DFT results

r²SCAN+rVV10 and r²SCAN gives GeP2S6 in No. 146 an elastic stiffness C11 of 102 GPa, an elastic stiffness C12 of 23.8 GPa, an elastic stiffness C13 of 1.4 GPa, an elastic stiffness C33 of 35.8 GPa, an elastic stiffness C44 of 7.0 GPa and an elastic stiffness C14 of -0.7 GPa. MACE-MPA-0+D3(BJ) (machine-learned potential) gives an atomically thin sheet of Hf2ZrS3Se3 in No. 157 (layer number N = 1) a cleaving energy of 0.44 J/m². LAK gives Sn2AuI7 in P-1 (remark: doubtful: it includes the strain energy of another functional's geometry) a formation energy from the elements of -0.54 eV per atom. r²SCAN with HSE06 band edges gives a crystalline IrNi gate electrode on amorphous alumina, with 4.5 O/nm² at the interface (remark: a learned potential made the glass; doubtful) a hole injection barrier of 2.767 eV.